Computed values

## hexagonal Sr3Cu8Sn4 (P6_3mc, No. 186)
r²SCAN results
strontium 4d density of states at the Fermi energy per eV per strontium atom: 0.39
copper 3d density of states at the Fermi energy per eV per copper atom: 0.10
tin 5s density of states at the Fermi energy per eV per tin atom: 0.029
tin 5p density of states at the Fermi energy per eV per tin atom: 0.56

## CaY2Te3 (P-3m1)
r2SCAN+rVV10 results
calcium 3d density of states at the Fermi energy per eV per calcium atom: 0.19
yttrium 4d density of states at the Fermi energy per eV per yttrium atom: 0.91
tellurium 5s density of states at the Fermi energy per eV per tellurium atom: 0.003
tellurium 5p density of states at the Fermi energy per eV per tellurium atom: 0.046